Computed values

Crystal; Space group; System; Functional; Remark; Result
CoRu3; P-6m2; at 300 K; r²SCAN; "metallic, and in good metals electrons carry most of the heat; the lattice part leaves out scattering by electrons, so may be too high"; "electronic thermal conductivity at room temperature from the Wiedemann–Franz law (PBEsol) 75 W/(m K); lattice thermal conductivity along the a axis 17 W/(m K); κ_L,b 17 W/(m K); lattice thermal conductivity along [001] 15 W/(m K)"
MnTaVO6; P-31c; -; r2SCAN+U; -; "E_hull 89 meV atom⁻¹; ρ_calc 6.34 g/cc; formation energy with SOC -2.583 eV/atom"